DFT results

NbWCN in Pmn21
functional: PET-OMAD-S (machine-learned potential)
volume of the unit cell: 84.19 Å³
number of formula units Z: 2
volume per atom: 10.52 Å³

GaSrSi in P-6m2
functional: HSE06
volume of the conventional unit cell (Z = 1): 71.98 Å³

Pt<sub>5</sub>Ta in C2/m
functional: BLYP
unit-cell volume: 200.5 Å³
number of atoms in the cell: 12
volume per atom: 16.71 Å³

RhGaInS<sub>4</sub> in Imma
functional: r²SCAN
cell volume V (28 atoms): 553.3 Å³
volume per atom: 19.76 Å³

ZnAu<sub>2</sub>Ti in Fm-3m
functional: GGA-PBE
conventional cell volume (Z = 4): 266.2 Å³

Hf<sub>2</sub>As in I4/mmm
functional: r²SCAN
unit cell volume: 116.8 Å³
number of atoms in the cell: 6

MgZn3S3Se in R3m
functional: GGA-PBEsol
unit cell volume (hexagonal axes): 499.6 Å³
number of formula units Z: 3

Sn<sub>2</sub>MgSrO<sub>6</sub> in R3
functional: r²SCAN
unit cell volume (hexagonal axes, 30 atoms): 382.0 Å³

Mg4Pd5Sn in P4/mmm
functional: r²SCAN
cell volume (10 atoms): 162.3 Å³
volume per atom: 16.23 Å³

rhombohedral TiBaO<sub>3</sub>
functional: optB86b-vdW+U
remark: doubtful
volume of the unit cell (hexagonal axes, 15 atoms): 196.5 Å³
volume per atom: 13.10 Å³

Ga4Al2Sb5As in P3m1
functional: r2SCAN+rVV10
unit cell volume: 330.7 Å³
number of formula units Z: 1

Y3FeGe3 in C2/m
functional: r²SCAN
unit-cell volume (28 atoms): 591.1 Å³